Computed values

Mg4InGa7Te16 (P-4) | r2SCAN meta-GGA | cell volume 930.2 Å³ | number of formula units Z 1
Na2ZnSi (Cmcm) | DFT (PBE) | cell volume 369.6 Å³ | number of atoms in the cell 16 | volume per atom 23.10 Å³
Ca3Sc2HfAs6 (C2/m) | DFT (PBEsol) | cell volume 536.8 Å³ | number of atoms in the cell 24
Na3Ce2YSe6 (C2/m) | r2SCAN+rVV10 | cell volume 639.8 Å³ | number of atoms in the cell 24 | volume per atom 26.66 Å³
BaNbS3 (Pm-3m) | DFT (PBEsol) | cell volume (Z = 1) 112.2 Å³
ZrTiSi (I4/mmm) | PET-OMat-S (machine-learned potential) | cell volume (Z = 4) 211.5 Å³
BaB4O7 (barium tetraborate) (Pmn2_1) | r2SCAN meta-GGA | cell volume 212.9 Å³ | number of formula units Z 2
NaCu2 (Fd-3m) | optB88-vdW | cell volume 383.1 Å³ | number of atoms in the cell 24
AuGaO2 (P6_3/mmc) | r2SCAN+rVV10 | cell volume (Z = 2) 95.12 Å³ | volume per atom 11.89 Å³
Dy2Ni3B6 (Cmmm) | r2SCAN meta-GGA | cell volume (22 atoms) 229.5 Å³ | volume per atom 10.43 Å³
Ta3Ga2 (P4/mbm) | DFT (PBEsol) | cell volume (Z = 2) 162.1 Å³ | volume per atom 16.21 Å³
SrTeO3 (strontium tellurite) (P2_1/m) | SevenNet-l3i5 (machine-learned potential) | cell volume 170.8 Å³ | number of atoms in the cell 10
TiWP2 (P-3m1) | DFT (PBEsol) | cell volume 57.43 Å³ | number of formula units Z 1
Rh2InAs (P2_1/c) | r2SCAN+rVV10 | cell volume 268.3 Å³ | number of formula units Z 4
Hf6GaSb2 (P-62m) | PET-MAD-S 1.6 (machine-learned potential) | cell volume (9 atoms) 189.8 Å³
WO3 (tungsten trioxide) (C2) | r2SCAN+rVV10 | cell volume 414.7 Å³ | number of atoms in the cell 32 | volume per atom 12.96 Å³
Cs3K2NaP3H3 (R3) | PET-MAD-S 1.6+D3(BJ) (machine-learned potential) | cell volume (hexagonal axes) 1023 Å³ | number of atoms in the cell 36
NaH2Se(SeH) (P21) | r2SCAN meta-GGA | cell volume (Z = 2) 237.2 Å³
TaMoAsSb (Imm2) | DFT (PBEsol) | cell volume 146.7 Å³ | number of formula units Z 2
B2 YRh (Pm-3m) | BLYP | cell volume (Z = 1) 42.26 Å³
InBi (P4/nmm) | r2SCAN+rVV10 | cell volume 122.1 Å³ | number of atoms in the cell 4
CuBO2 (C2/m) | DFT (PBEsol) | cell volume (16 atoms) 173.7 Å³
CaCu2In2S5 (P1) | r2SCAN meta-GGA | cell volume (Z = 2) 458.8 Å³
ScNaSSe (R3m) | SevenNet-l3i5 (machine-learned potential) | cell volume (hexagonal axes) 290.9 Å³ | number of atoms in the cell 12 | volume per atom 24.24 Å³